Calculated properties

tetragonal Ti2SrSb2O (space group P4/mmm, tetragonal) by r2SCAN -> mean Bader charge (Sr) 1.44 e, mean Bader charge (Ti) 1.44 e, mean Bader charge (Sb) -1.46 e, mean Bader charge (O) -1.39 e